PET-OMat-S (machine-learned potential) gives rhombohedral CSi₇ in R3, rhombohedral a unit cell volume (hexagonal axes, 24 atoms) of 382.5 Å³.

DFT-r2SCAN gives Sc4Te7Se in P1 a unit cell volume of 363.7 Å³, a number of formula units Z of 1 and a volume per atom of 30.31 Å³.

DFT-PBEsol gives tetragonal GaAlP₂ in P4̄m2, tetragonal a unit cell volume of 162.3 Å³, a number of formula units Z of 2 and a volume per atom of 20.29 Å³.

HSEsol predicts that tetragonal Ir₂PtNiAl₂ in P4mm, tetragonal has a unit cell volume (Z = 1) of 77.53 Å³.

DFT-r2SCAN gives Pb3Zn3Se5Te in P3m1 a unit cell volume (Z = 1) of 370.9 Å³.

DFT-r2SCAN gives cubic RuGe in F4̄3m, cubic a unit cell volume (Z = 4) of 160.6 Å³.

HISS predicts that tetragonal NbTi₂InB in P4/mmm, tetragonal has a unit cell volume (Z = 1) of 80.11 Å³ and a volume per atom of 16.02 Å³.

r²SCAN+rVV10 predicts that monoclinic Ac₃SbSe₃ in Cc, monoclinic has a unit cell volume of 869.4 Å³ and a number of formula units Z of 4.

DFT (LDA) predicts that cubic ZrAu₂Zn in Fm3̄m, cubic has a unit cell volume (Z = 4) of 266.4 Å³.

DFT-PBEsol gives monoclinic Na₄H₄Cl₅F₃ in Cm, monoclinic a unit cell volume (32 atoms) of 555.1 Å³.

r²SCAN+D3(BJ) gives CSe2 in Pnma a unit cell volume of 350.1 Å³, a number of formula units Z of 4 and a volume per atom of 29.17 Å³.

DFT-PBEsol gives KHgAs in P63/mmc a unit cell volume of 177.0 Å³ and a number of atoms in the cell of 6.

DFT-r2SCAN predicts that orthorhombic MgCdPtO₄ in Imma, orthorhombic has a unit cell volume (Z = 4) of 340.5 Å³.

DFT-r2SCAN gives orthorhombic La₂Co₂O₅ in Pbam, orthorhombic a unit cell volume of 219.3 Å³ and a number of formula units Z of 2.

PET-OMat-S (machine-learned potential) predicts that LiAu2Si in Fm-3m has a unit cell volume of 248.9 Å³, a number of formula units Z of 4 and a volume per atom of 15.56 Å³.

r²SCAN+rVV10 predicts that rhombohedral Sc₅BSe₄ in R3̄m, rhombohedral has a unit cell volume (hexagonal axes) of 576.9 Å³ and a number of atoms in the cell of 30.